DFT results

| Formula | Symmetry | Functional | Result | measured |
|---|---|---|---|---|
| Mn2SbO6 | Cm | r2SCAN+U | mass density 5.37 g/cm3 | - |
| LiMgIn$_{4}$ | P4/mmm | DFT (r2SCAN) | mass density 5.95 g/cm3; signed distance to the hull of all other phases (positive above) 15 meV atom⁻¹; cohesive energy (E$_{coh}$) 2.32 eV per atom; electronic density of states at the Fermi level N(E$_{F}$) 0.35 per eV per atom | - |
| LiNiF$_{3}$ | Imm2 | r2SCAN+U | mass density 3.87 g/cm3; signed distance to the hull of all other phases (positive above) 43 meV atom⁻¹ | - |
| BaPb | Cmcm | r2SCAN+rVV10 | mass density 7.01 g/cm3; signed distance to the hull of all other phases (positive above) -48 meV atom⁻¹; cohesive energy (E$_{coh}$) 3.45 eV per atom; electronic density of states at the Fermi level N(E$_{F}$) 0.28 per eV per atom | - |
| IrZn | P6$_{3}$/mmc | DFT (r2SCAN) | mass density 15.44 g/cm3; cohesive energy (E$_{coh}$) 4.50 eV per atom; electronic density of states at the Fermi level N(E$_{F}$) 0.39 per eV per atom | - |
| double perovskite Ba$_{2}$MgTeO$_{6}$ | - | r2SCAN+rVV10 | mass density 6.52 g/cm3; signed distance to the hull of all other phases (positive above) -91 meV atom⁻¹; cohesive energy (E$_{coh}$) 5.19 eV per atom | - |
| Cr7Se9Br3 | P1 | DFT (r2SCAN) | mass density 5.15 g/cm3; cohesive energy (E$_{coh}$) 3.55 eV per atom | - |
| Be$_{3}$Al$_{2}$Si$_{5}$C$_{8}$ | R3m | DFT (LDA) | mass density 3.11 g/cm3 | - |
| ScZrTaB$_{6}$ | P6mm | DFT (r2SCAN) | mass density 7.24 g/cm3; signed distance to the hull of all other phases (positive above) -61 meV atom⁻¹; cohesive energy (E$_{coh}$) 7.05 eV per atom; electronic density of states at the Fermi level N(E$_{F}$) 0.12 per eV per atom | - |
| double perovskite LiLa$_{2}$RuO$_{6}$ | - | DFT (r2SCAN) | mass density 6.51 g/cm3; signed distance to the hull of all other phases (positive above) -51 meV atom⁻¹; cohesive energy (E$_{coh}$) 5.99 eV per atom | - |
| BaCaSi$_{2}$N$_{4}$ | P2$_{1}$ | DFT (r2SCAN) | mass density 4.24 g/cm3; signed distance to the hull of all other phases (positive above) 67 meV atom⁻¹; cohesive energy (E$_{coh}$) 5.41 eV per atom | - |
| NaBiO$_{2}$ | Fdd2 | r2SCAN+rVV10 | mass density 7.31 g/cm3; cohesive energy (E$_{coh}$) 3.82 eV per atom | - |
| Sr2HfO4 | Cmce | DFT (r2SCAN) | mass density 6.54 g/cm3; signed distance to the hull of all other phases (positive above) 17 meV atom⁻¹ | - |
| Co3Cr2F15 | Pnma | r2SCAN+U | mass density 3.87 g/cm3; signed distance to the hull of all other phases (positive above) 3 meV atom⁻¹ | - |
| cristobalite-type phosphorus oxynitride | I2$_{1}$2$_{1}$2$_{1}$ | DFT (r2SCAN) | mass density 2.72 g/cm3; signed distance to the hull of all other phases (positive above) -56 meV atom⁻¹; cohesive energy (E$_{coh}$) 4.96 eV per atom | - |
| KMnBi | P4/nmm | DFT (r2SCAN) | mass density 5.34 g/cm3; signed distance to the hull of all other phases (positive above) -84 meV atom⁻¹; cohesive energy (E$_{coh}$) 2.53 eV per atom | - |
| half-Heusler ScNiBi | - | DFT-PBE | mass density 8.47 g/cm3; signed distance to the hull of all other phases (positive above) -142 meV atom⁻¹; cohesive energy (E$_{coh}$) 4.44 eV per atom | - |
| Li2SiH4Cl2 | P3 | r2SCAN+rVV10 | mass density 1.33 g/cm3; signed distance to the hull of all other phases (positive above) 51 meV atom⁻¹; cohesive energy (E$_{coh}$) 3.12 eV per atom | - |
| LuF$_{3}$ (lutetium fluoride) | R$\bar{3}$c | r2SCAN+U+rVV10 | mass density 5.95 g/cm3 | LuF3 (orthorhombic, Pnma): density 8.3 g/cm³ (298 K) |
| YThSe$_{4}$ | P4mm | optB86b-vdW | mass density 7.34 g/cm3; electronic density of states at the Fermi level N(E$_{F}$) 0.348 per eV per atom | - |
| La$_{3}$Cr$_{4}$O$_{12}$ | Pmmm | DFT-PBE | mass density 6.04 g/cm3; signed distance to the hull of all other phases (positive above) 63 meV atom⁻¹; cohesive energy (E$_{coh}$) 6.06 eV per atom; electronic density of states at the Fermi level N(E$_{F}$) 0.46 per eV per atom | - |
| MgCoNiGa | P4/nmm | DFT (r2SCAN) | mass density 7.16 g/cm3; cohesive energy (E$_{coh}$) 3.64 eV per atom; electronic density of states at the Fermi level N(E$_{F}$) 0.29 per eV per atom | - |
| Na$_{2}$Fe$_{3}$O$_{6}$ | P$\bar{1}$ | DFT (r2SCAN) | mass density 4.11 g/cm3; signed distance to the hull of all other phases (positive above) 46 meV atom⁻¹; cohesive energy (E$_{coh}$) 4.68 eV per atom | - |
| VMoO$_{4}$F$_{2}$ | P$\bar{1}$ | r2SCAN+rVV10 | mass density 4.29 g/cm3; signed distance to the hull of all other phases (positive above) 69 meV atom⁻¹; cohesive energy (E$_{coh}$) 5.51 eV per atom | - |